rev-vdW-DF2 predicts that alpha-CsI₃Pb (space group No. 221) has a volume of the conventional unit cell of 248.6 Å³ and a number of atoms in the cell of 5.

MACE-MPA-0 (machine-learned potential) gives Pb2Ge5C (space group P3m1) a unit cell volume of 194.0 Å³, a number of formula units Z of 1 and a volume per atom of 24.25 Å³.

r²SCAN gives monoclinic CsF₂₀H₄K₂NSi₂ (space group No. 4) a volume of the unit cell of 862.2 Å³ and a number of atoms in the cell of 60.

r2SCAN+SOC predicts that PdAl3 (space group P21/m) has a unit cell volume (8 atoms) of 122.8 Å³ and a volume per atom of 15.35 Å³.